[r2SCAN meta-GGA] La12Ni6Zn (Im-3, #204): superconducting pairing gap = 0.78 meV, relative spread of SC gap values = 31 %, λL = 130 nm, superconducting coherence length = 32 nm, Sommerfeld constant γ including the electron-phonon factor (1 + λ) = 80 mJ/(K² mol of formula units), D(EF) including both spins = 0.85 per eV per atom
[r2SCAN meta-GGA] HfZn2Ga5 (C2/m, #12): formation energy from the elements = -0.14 eV per atom
[r2SCAN meta-GGA] BaCaPd (P21/m, #11): formation energy from the elements = -0.43 eV per atom
[r2SCAN meta-GGA] phosphoric anhydride (021) (Fdd2, #43), terminated by 2 O (out of PO3), with P, PO3 and O beneath and, on the other side, O-terminated, with O, O, PO (out of PO3) and P beneath: averaged surface energy E_surf = 0.60 J/m², isotropic part of the mean tensile surface stress = 0.2 N/m
[HSE06 hybrid DFT] K3AgMg2Cl9 (C2/m, #12): largest sphere-integrated Ag moment magnitude = 0.43 μ_B, largest sphere-integrated Cl moment magnitude = 0.13 μ_B
[r2SCAN meta-GGA] La2YRhO6 (P21/c, #14): atomic volume = 13.8 Å³/atom
[r2SCAN meta-GGA] Sc2Mg2Ti (I4/mmm, #139): elastic stiffness C11 = 110 GPa, elastic stiffness C12 = 1.8 GPa, elastic stiffness C13 = 47.4 GPa, elastic stiffness C33 = 68.6 GPa, elastic stiffness C44 = 62.9 GPa, elastic stiffness C66 = 17.2 GPa
[r²SCAN+U] 6H-perovskite Ba3NiIr2O9: nearest-neighbour Ir–O distance = 1.94 angstrom, nearest-neighbour Ni–O distance = 2.07 angstrom, nearest-neighbour Ba–O distance = 2.88 angstrom